Computed values

crystal  symmetry  functional  G-modulus [GPa]  Young's modulus E [GPa]  Poisson ratio  calculated density [g cm⁻³]  B [GPa]  universal anisotropy index A^U
F9 O3 V4  P1  r2SCAN+U  44.5  87.7  -0.02  3.49  22.0  3.2